Calculated properties

Task: estimate the r2SCAN meta-GGA result for La2Ir2Au (space group Immm).
Answer: DOS at the Fermi level (SOC included) 0.60 per eV per atom

Task: estimate the r2SCAN meta-GGA result for TaGa<sub>2</sub>Sr<sub>3</sub>O<sub>9</sub> (space group P-3m1).
Answer: DOS at the Fermi level (SOC included) 0.20 per eV per atom

Task: estimate the r2SCAN meta-GGA result for ZrPt2 (space group I4/mmm).
Answer: DOS at the Fermi level (SOC included) 0.59 per eV per atom and atomization energy per atom with SOC 6.33 eV per atom

Q: What does r2SCAN+rVV10 give for SnSbTe<sub>4</sub> (space group C2/m)?
A: The DOS at the Fermi level (SOC included) is 0.51 per eV per atom.

Task: estimate the r2SCAN meta-GGA result for HgFr (space group Cmcm).
Answer: DOS at the Fermi level (SOC included) 0.65 per eV per atom

Q: What does r2SCAN+U give for Ni3PtO6 (space group R3)?
A: The DOS at the Fermi level (SOC included) is 0.21 per eV per atom.

Task: estimate the r2SCAN meta-GGA result for In<sub>3</sub>Ir<sub>2</sub>Ti<sub>2</sub>Hf (space group Amm2).
Answer: DOS at the Fermi level (SOC included) 0.23 per eV per atom

Q: What does r2SCAN meta-GGA give for SrIr2Si2 (space group I4/mmm)?
A: The DOS at the Fermi level (SOC included) is 0.24 per eV per atom.

Q: What does r2SCAN+rVV10 give for SnLa<sub>6</sub>Se<sub>3</sub>S<sub>2</sub> (space group C2/m)?
A: The DOS at the Fermi level (SOC included) is 0.44 per eV per atom.

Task: estimate the r2SCAN meta-GGA result for thallium molybdenum purple bronze (Mo<sub>6</sub>TlO<sub>17</sub>).
Answer: DOS at the Fermi level (SOC included) 0.11 per eV per atom

Q: What does r2SCAN meta-GGA give for Ni<sub>4</sub>GeSb (space group Cmcm)?
A: The DOS at the Fermi level (SOC included) is 0.61 per eV per atom.

Q: What does r2SCAN meta-GGA give for Sn<sub>5</sub>Ag (space group Cmmm)?
A: The DOS at the Fermi level (SOC included) is 0.44 per eV per atom.

Task: estimate the r2SCAN meta-GGA result for In<sub>3</sub>AuMg<sub>4</sub> (space group P4/mmm).
Answer: DOS at the Fermi level (SOC included) 0.37 per eV per atom

Q: What does r2SCAN meta-GGA give for GaNbIr<sub>2</sub> (space group I4/mmm)?
A: The DOS at the Fermi level (SOC included) is 0.22 per eV per atom.

Q: What does r2SCAN meta-GGA give for Sn<sub>3</sub>Pd<sub>4</sub>Sr<sub>4</sub> (space group C2/c)?
A: The DOS at the Fermi level (SOC included) is 0.42 per eV per atom.

Q: What does r2SCAN meta-GGA give for Sn<sub>2</sub>Mg<sub>2</sub>Y (space group P4/mmm)?
A: The DOS at the Fermi level (SOC included) is 0.35 per eV per atom.